First-principles data

According to r2SCAN+rVV10, AgTcCl4 [P-1] has a number of electrons in occupied 4d states per Ag atom of 9.9, a centroid of the occupied Ag 4d PDOS (E_VBM = 0) of -1.75 eV, a number of electrons in occupied 4d states per Tc atom of 5.4, a centroid of the occupied Tc 4d PDOS (E_VBM = 0) of -3.04 eV, a number of electrons in occupied 3p states per Cl atom of 5.4 and a centroid of the occupied Cl 3p PDOS (E_VBM = 0) of -2.74 eV.
At the r2SCAN level, LaMg4Zn2 [Cmmm] shows a number of electrons in occupied 5d states per La atom of 2.9, an occupied La 5d band centre relative to EF of -1.35 eV, a number of electrons in occupied 4f states per La atom of 0.1, an occupied La 4f band centre relative to EF of -1.01 eV, a number of electrons in occupied 3d states per Zn atom of 10 and an occupied Zn 3d band centre relative to EF of -7.22 eV.
According to r2SCAN, BaCa2ZnO4 [Cmcm] has a number of electrons in occupied 5p states per Ba atom of 5.9, a centroid of the occupied Ba 5p PDOS (E_VBM = 0) of -11.01 eV, a number of electrons in occupied 3d states per Zn atom of 9.9, a centroid of the occupied Zn 3d PDOS (E_VBM = 0) of -4.97 eV, a number of electrons in occupied 2p states per O atom of 5.4 and a centroid of the occupied O 2p PDOS (E_VBM = 0) of -1.28 eV.
According to r2SCAN, ScTi2GaC [P4/mmm] has a number of electrons in occupied 4p states per Ga atom of 2.7, an occupied Ga 4p band centre relative to EF of -2.21 eV, a number of electrons in occupied 2p states per C atom of 3.4 and an occupied C 2p band centre relative to EF of -3.51 eV.
At the r2SCAN level, ZrPd6Te [P4/mmm] shows a number of electrons in occupied 5p states per Te atom of 4.0 and an occupied Te 5p band centre relative to EF of -4.72 eV.
At the r2SCAN+U level, CaLaMnMoO6 [Pc] shows a number of electrons in occupied 4d states per Mo atom of 3.5, a centroid of the occupied Mo 4d PDOS (E_VBM = 0) of -4.91 eV, a number of electrons in occupied 2p states per O atom of 5.0 and a centroid of the occupied O 2p PDOS (E_VBM = 0) of -3.80 eV.
According to r2SCAN, LaCu3P2 [C2/m] has a number of electrons in occupied 5d states per La atom of 2.1, a number of electrons in occupied 4f states per La atom of 0.2, an occupied La 4f band centre relative to EF of -2.02 eV, a number of electrons in occupied 3d states per Cu atom of 9.7, an occupied Cu 3d band centre relative to EF of -3.53 eV and a number of electrons in occupied 3p states per P atom of 4.1.
According to r2SCAN, Hf2SnN MAX phase [P63/mmc] has a number of electrons in occupied 2p states per N atom of 4.0 and an occupied N 2p band centre relative to EF of -6.09 eV.
At the r2SCAN level, Fe3Co2Ir4 [C2/m] shows a number of electrons in occupied 3d states per Fe atom of 6.5, an occupied Fe 3d band centre relative to EF of -3.49 eV, a number of electrons in occupied 3d states per Co atom of 7.7, an occupied Co 3d band centre relative to EF of -2.58 eV, a number of electrons in occupied 5d states per Ir atom of 8.0 and an occupied Ir 5d band centre relative to EF of -3.48 eV.
At the r2SCAN+rVV10 level, C4H7N3O2 [P21/c] shows a number of electrons in occupied 2p states per N atom of 3.9 and a centroid of the occupied N 2p PDOS (E_VBM = 0) of -5.02 eV.
According to r2SCAN+U, ZnCoP2O7 [C2] has a number of electrons in occupied 3d states per Zn atom of 10, a centroid of the occupied Zn 3d PDOS (E_VBM = 0) of -4.53 eV, a number of electrons in occupied 3d states per Co atom of 7.2, a centroid of the occupied Co 3d PDOS (E_VBM = 0) of -2.31 eV, a number of electrons in occupied 3p states per P atom of 1.1 and a centroid of the occupied P 3p PDOS (E_VBM = 0) of -6.32 eV.
According to r2SCAN, Sc3MnIn3Ge2 [P-62m] has a number of electrons in occupied 5p states per In atom of 2.4, an occupied In 5p band centre relative to EF of -3.54 eV, a number of electrons in occupied 4s states per Ge atom of 1.3, an occupied Ge 4s band centre relative to EF of -9.00 eV, a number of electrons in occupied 4p states per Ge atom of 3.2 and an occupied Ge 4p band centre relative to EF of -3.09 eV.
According to r2SCAN+rVV10, BaCeBeSe4 [P21/m] has a number of electrons in occupied 5p states per Ba atom of 6.0, an occupied Ba 5p band centre relative to EF of -13.12 eV, a number of electrons in occupied 5d states per Ce atom of 1.8, a number of electrons in occupied 4f states per Ce atom of 1.2, an occupied Ce 4f band centre relative to EF of -0.41 eV and a number of electrons in occupied 4p states per Se atom of 4.7.
At the r2SCAN+rVV10 level, RbGa(NH2)4 [P4/n] shows a number of electrons in occupied 2p states per N atom of 4.4, a centroid of the occupied N 2p PDOS (E_VBM = 0) of -2.93 eV, a number of electrons in occupied 1s states per H atom of 0.4 and a centroid of the occupied H 1s PDOS (E_VBM = 0) of -5.57 eV.
According to r2SCAN, Ra3CaTa2O9 [P-3m1] has a number of electrons in occupied 5d states per Ta atom of 2.4, a centroid of the occupied Ta 5d PDOS (E_VBM = 0) of -3.05 eV, a number of electrons in occupied 2p states per O atom of 5.1 and a centroid of the occupied O 2p PDOS (E_VBM = 0) of -1.68 eV.
At the r2SCAN+U+rVV10 level, CuMn5O12 [C2/m] shows a number of electrons in occupied 3d states per Cu atom of 8.9, a centroid of the occupied Cu 3d PDOS (E_VBM = 0) of -4.86 eV, a number of electrons in occupied 3d states per Mn atom of 4.8, a centroid of the occupied Mn 3d PDOS (E_VBM = 0) of -3.92 eV, a number of electrons in occupied 2p states per O atom of 4.8 and a centroid of the occupied O 2p PDOS (E_VBM = 0) of -2.94 eV.
According to r2SCAN+rVV10, C17H12Cl2N2O2S2 [P-1] has a number of electrons in occupied 2p states per C atom of 2.7, a centroid of the occupied C 2p PDOS (E_VBM = 0) of -5.18 eV, a number of electrons in occupied 1s states per H atom of 0.7, a centroid of the occupied H 1s PDOS (E_VBM = 0) of -5.91 eV, a number of electrons in occupied 2p states per O atom of 4.3 and a centroid of the occupied O 2p PDOS (E_VBM = 0) of -4.50 eV.
According to r2SCAN+rVV10, Bi8Te3 [R-3m] has a number of electrons in occupied 5p states per Te atom of 4.3 and an occupied Te 5p band centre relative to EF of -3.19 eV.
At the r2SCAN level, PdTaF6 [I4/mmm] shows a number of electrons in occupied 4d states per Pd atom of 9.0, a centroid of the occupied Pd 4d PDOS (E_VBM = 0) of -1.14 eV, a number of electrons in occupied 5d states per Ta atom of 2.0, a centroid of the occupied Ta 5d PDOS (E_VBM = 0) of -7.67 eV, a number of electrons in occupied 2p states per F atom of 5.5 and a centroid of the occupied F 2p PDOS (E_VBM = 0) of -6.34 eV.
At the r2SCAN level, Nb2Pd [P4/nmm] shows a number of electrons in occupied 4d states per Nb atom of 4.2, an occupied Nb 4d band centre relative to EF of -2.00 eV, a number of electrons in occupied 4d states per Pd atom of 9.2 and an occupied Pd 4d band centre relative to EF of -3.57 eV.
According to r2SCAN+rVV10, Sr2Eu2SbAsO [I4mm] has a number of electrons in occupied 2p states per O atom of 4.9 and an occupied O 2p band centre relative to EF of -4.89 eV.
At the r2SCAN level, YIrZn2 [Pnma] shows a number of electrons in occupied 4d states per Y atom of 2.3, an occupied Y 4d band centre relative to EF of -2.76 eV, a number of electrons in occupied 5d states per Ir atom of 8.4, an occupied Ir 5d band centre relative to EF of -2.70 eV, a number of electrons in occupied 3d states per Zn atom of 9.9 and an occupied Zn 3d band centre relative to EF of -7.30 eV.
At the r2SCAN level, Mg2Pt3Al2 [R-3m] shows a number of electrons in occupied 5d states per Pt atom of 9.2, an occupied Pt 5d band centre relative to EF of -3.82 eV, a number of electrons in occupied 3p states per Al atom of 2.4 and an occupied Al 3p band centre relative to EF of -4.03 eV.
According to r2SCAN+rVV10, PdPtSb6 [C2/m] has a number of electrons in occupied 5p states per Sb atom of 3.2 and an occupied Sb 5p band centre relative to EF of -3.77 eV.